Calculated properties

* As1 K2 Sb1 Zn2 (space group P6̄m2): WC formation energy per atom -0.4 eV atom⁻¹
* As1 F1 Sr1 Zn1 (space group P4/nmm), temp. 300 K: r²SCAN lattice thermal conductivity κL in the a direction 4.9 W/(m·K), lattice thermal conductivity κl in the b direction 4.9 W/(m·K), LTC along the c-axis 3.0 W/(m·K)
* Ca1 S3 Sr2 (space group P3̄m1): HSE06 calculated minimum direct band gap 4.04 eV, calculated band gap with SOC 3.36 eV
* La4Rh3Si (space group Pmm2): r²SCAN bulk resistivity times mean free path along the axis where the product is largest 36.1 ×10⁻¹⁶ Ω m²
* Ag1 Au2 Ba1 Si1 (space group P4/mmm): r²SCAN mean net atomic charge of Ba from Bader analysis 1.39 e, mean net atomic charge of Ag from Bader analysis -0.31 e, mean net atomic charge of Au from Bader analysis -0.87 e, mean net atomic charge of Si from Bader analysis 0.66 e
* interface of BaHf₀.₅Ge₀.₅O₃ with KNbO₃, pseudomorphic on KNbO₃(001): a dielectric-dependent hybrid + SOC (remark: this method failed a lab check: barrier for electrons) conduction band discontinuity ΔEc (positive if higher in KNbO₃) -3.302 eV
* K4BeAs2 (space group R-3m), electrons: HSE06 + SOC maximum PF/τ at 300 K 2.2 ×10¹⁰ W/(m K² s), maximum PF/τ at 600 K 6.0 ×10¹⁰ W/(m K² s), maximum PF/τ at 900 K 11 ×10¹⁰ W/(m K² s)
* Al1 N5 Zr4 (space group R3̄m), in the unit cell of Zr₄CrN₅: GGA-PBEsol density of states N(E) averaged over approximately EF ± 0.2 eV 0.224 states/eV per atom
* 1T'-WTe2 (space group P21/m), sheet, 4 layers: r2SCAN+D3(BJ) cleavage energy 0.4 J m-2
* C1 Ge2 Si1 Sn4 (space group Amm2), uniaxial strain ∥ [100]: +1.6%: GGA-PBEsol calculated band gap 0.0 eV
* Mn1 O3 Rb2 (space group Cmcm), temp. 300 K: r2SCAN+U lattice thermal conductivity κL in the a direction 1.2 W/(m·K), lattice thermal conductivity κl in the b direction 1.1 W/(m·K), LTC along the c-axis 4.2 W/(m·K)
* Al5 As4 In2 P3 (space group R3m): GGA-PBEsol a-axis length 4.030 angstrom, c lattice constant 69.24 angstrom, density 3.873 g/cm³, ⟨dNN⟩ 2.443 angstrom
* Na2PbGeCl6 (space group R3): r2SCAN shifted to the HSE06 gap + SOC static refractive index n(0) 1.91, optical dielectric constant 3.65, refractive index n (λ = 589 nm) 1.98, long-wavelength birefringence 0.007, optical birefringence at 589 nm 0.010, constringence 17
* Ni4Rh3B4 (space group Immm): r²SCAN (remark: metallic, and in good metals electrons carry most of the heat) B/G ratio 4.16, longitudinal sound velocity 6.34 km/s, transverse acoustic velocity 2.70 km/s, average acoustic velocity 3.05 km/s, Debye temperature 428 K, amorphous limit of the lattice thermal conductivity 1.4 W/(m·K)
* AcGaN (space group R-3m): r2SCAN+rVV10 calculated band gap 0.0 eV
* beta-KBH₄: r2SCAN+D4 formation energy per atom -0.5 eV atom⁻¹; vs measured: KBH4 (Fm-3m): formation enthalpy -54.2 kcal/mol (298 K)
* Co4 Ir1 Rh1 (space group F4̄3m): r²SCAN volume per atom 12 Å³ per atom
* Al2 Fe2 Ir1 Ru1 Ti2 (space group P4̄m2): r²SCAN calculated band gap 0.0 eV
* MgFeGa (space group P4/nmm): r²SCAN EFG tensor eigenvalue Vzz for Ga -3.47 ×10²¹ V/m², asymmetry parameter of the electric field gradient at Ga 0.00, Ga quadrupolar coupling constant CQ (absolute value) 14.4 MHz, highest-frequency Ga NQR line 7.18 MHz
* Al1 Ga1 In3 P5 (space group R3m): GFN1-xTB (tight binding) lowest q = 0 optical phonon frequency ν_opt (minus sign if imaginary) 36.99 cm⁻¹
* Nb2 Si2 Ti1 (space group P4/mbm): LDA (remark: doubtful: it includes the strain energy of another functional's geometry) formation energy per atom -0.8 eV atom⁻¹
* Y2AuSn (space group Amm2): r²SCAN stiffness matrix element C44 33.4 GPa, stiffness matrix element C55 51.2 GPa, stiffness matrix element C66 65.2 GPa
* Mn1 Ra1 S2 (space group Cmcm): r2SCAN+rVV10 net spin moment 0.0 Bohr magnetons per atom
* Al3 As4 In1 (space group I4̄2m), temperature: 300: r²SCAN r2SCAN-BTE phonon thermal conductivity at 300 K, maximised over all directions 29.81 W/(m·K), κL (avg., isotopically pure, 300 K, r2SCAN-BTE) 28.49 W/(m·K), 4-phonon to total scattering rate ratio for heat-carrying modes (phonon BTE, r2SCAN, 300 K) 12.0 %, MFP below which phonons contribute 50% of κ_lat at 300 K (r²SCAN, BTE) 353.8 nm, lattice thermal conductivity κa at 300 K from r2SCAN BTE calculations 29.81 W/(m·K), κL along b at 300 K (r2SCAN, phonon BTE) 29.81 W/(m·K)
* InSnVF6 (space group P1): r2SCAN+U+rVV10 width of the fully spin-polarized energy window below the VBM 0.37 eV, opposite-spin conduction band edge above the CBM 1.22 eV
* Ce1 Cs3 O6 Sr2 (space group C2/m): HSE06 calculated minimum direct band gap 0.43 eV
* InAl3PAs3 (space group Pmm2), -2% uniaxial strain along [010]: r²SCAN strain-induced change in total energy 3.373 meV atom⁻¹, uniaxial stress σ (positive in tension) -2.316 GPa
* Ni(NH₃)₄(SCN)₂ (space group C2/m): r2SCAN+rVV10 shortest N–H distance 1.02 angstrom, shortest C–N distance 1.17 angstrom, shortest C–S distance 1.63 angstrom, shortest Ni–N distance 2.04 angstrom
* Ni2 O5 Tl2 (space group P4/mmm): r2SCAN+U electronic density of states at the Fermi level N(EF) 0.29 per eV per atom
* α-Zr₂N₂S, temp. 300 K: r²SCAN frequency below which phonons contribute 50% of κL in 100 nm grains 138 cm⁻¹, frequency below which phonons contribute 90% of κL in 100 nm grains 267 cm⁻¹
* Hg3 Te4 Zn1 (space group I4̄2m): r2SCAN+rVV10 density 7.41 g/cm³, energy above the lowest-energy combination of other phases 4 meV atom⁻¹, E_coh 1.97 eV atom⁻¹
* Ba1 Ge2 Li1 (space group Pnma): r²SCAN Ba quadrupolar coupling constant CQ (absolute value) 22.8 MHz, highest-frequency Ba NQR line 11.6 MHz